FeLi3N2 (011) surface in Ibam by r²SCAN (remark: perhaps lowered by a distortion) => surface energy 1.53 J/m²
C6H4O4N2·H2O (-111) surface in P-1 by r2SCAN+rVV10 => surface energy 0.22 J/m²
TaPa2LiO8 (101) surface in P-42m by r²SCAN => surface energy 0.89 J/m²
Y2Ni2Ga in Immm, (100) surface, 8.3 Å film by GGA-PBEsol => surface energy 1.52 J/m²
Mg4ZnSe5 in Cmc21, (100) surface by r²SCAN => surface energy 0.43 J/m²
Ni2LaBaAs2 (11-20) surface in P-3m1, 6.2 Å film by r²SCAN => surface energy 1.10 J/m²
CdSnZn2Te4 in I-4, (100) surface, 13.0 Å film by r²SCAN (remark: doubtful: the cells may differ in a second way, such as a distortion that only some of them made, so their differences needn't come from the stated change) => surface energy 0.38 J/m²
HoCd3Pb in Imma, (105) surface by r²SCAN => surface energy 0.70 J/m²
In4GeS3 (101) surface in I4/mmm, terminated by a half-occupied layer of InS, with InS and InGe beneath by r²SCAN => surface energy 0.44 J/m²
NiCu in Pmmn, (012) surface, ending in NiCu over NiCu by r²SCAN => surface energy 1.83 J/m²
Mn2La3Sb3O14 (01-12) surface in R-3m by r²SCAN => surface energy 1.15 J/m²
GeBrF3 in Cmc21, (100) surface by r2SCAN+rVV10 => surface energy 0.10 J/m²
SnSr2O2S2 (010) surface in C2/m, 5.7 Å film by r²SCAN => surface energy 0.89 J/m²
Ti2Sc2N3 (001) surface in C2/m, Ti-terminated, with N beneath by r²SCAN => surface energy 2.18 J/m²
V2Se3 (010) surface in Cm, 20.6 Å film by BEEF-vdW (remark: doubtful: it includes the strain energy of another functional's geometry) => surface energy 0.21 J/m²
Ga3Zn3Nb (10-11) surface in R-3m by r²SCAN => surface energy 1.19 J/m²
Gd5Te7 (001) surface in C2/m by r²SCAN => surface energy 0.38 J/m²
MnFeAs2 in C2/m, (201) surface by r²SCAN => surface energy 0.67 J/m²
RhNi2Te6 in P-31m, (10-10) surface, 5.8 Å film by vdW-DF3-opt1 (remark: doubtful: it includes the strain energy of another functional's geometry) => surface energy 0.81 J/m²
Hf2CN in R-3m, (10-14) surface by r²SCAN => surface energy 1.74 J/m²
BiUTe (100) surface in P4/nmm, 6.5 Å film by PBEsol+D4 (remark: doubtful: it includes the strain energy of another functional's geometry) => surface energy 1.13 J/m²
Ag2Au2Sr (100) surface in I4/mmm, 6.2 Å film by HSE (remark: doubtful: it includes the strain energy of another functional's geometry) => surface energy 0.77 J/m²
ZnK3H5 (110) surface in I4/mcm, terminated by a half-occupied layer of K2H2, with K beneath by r²SCAN => surface energy 0.41 J/m²
Ir5VNb4 (110) surface in P4/mmm, 6.0 Å film by GGA-PBEsol => surface energy 3.08 J/m²
Cs2Te3 (001) surface in Cmc2_1 by r2SCAN+rVV10 => surface energy 0.23 J/m²
ordered K0.5Na0.5Cl (21-34) surface in R-3m by r2SCAN+rVV10 => surface energy 0.32 J/m²
Pb2RbF5 (102) surface in I4/mcm by r2SCAN+rVV10 => surface energy 0.30 J/m²
Dy5S7 (010) surface in C2/m, Dy5S7-terminated, with Dy5S7 beneath by r²SCAN => surface energy 1.18 J/m²
α-Ga2O3 in R-3c, (0001) surface, 4.5 Å film by r²SCAN => surface energy 1.34 J/m²
GdSiPN4 in I-4, (101) surface by r²SCAN (remark: may be polar) => surface energy 1.88 J/m²
MnNiLiO4 (101) surface in Imma by r²SCAN => surface energy 1.27 J/m²
Sn4SbP2 (11-20) surface in R-3m, 10.2 Å film by HISS (remark: doubtful: it includes the strain energy of another functional's geometry) => surface energy 0.38 J/m²